Computed values

Crystal; Space group; Functional; Result
monoclinic C9H13NO6S; No. 4; r2SCAN+rVV10 shifted to the HSE06 gap; "refractive index at 589 nm (along b) 1.58; refractive index at 589 nm (nearly perpendicular to the bc plane) 1.70; refractive index at 589 nm (at 3° from c) 1.80"
tetragonal HfTiSi2O8; No. 119; r2SCAN shifted to the HSE06 gap; "refractive index at 589 nm (across c) 2.04; refractive index at 589 nm (along c) 2.10"